| crystal | space group | functional | HSE06 band gap [eV] |
|---|---|---|---|
| Sr4Co3O9 | Cm, No. 8 | HSE06 hybrid DFT | 2.60 |